Formula; Symmetry; Functional; Volume-normalized absorption cross section of a small nanosphere in water (400–700 nm) [μm²/μm³]; Volume-normalized absorption cross section of a small nanosphere in water (700–1350 nm) [μm²/μm³]
Mg2Zn4Ga3; P-1; DFT-r2SCAN; 5.9; 2.6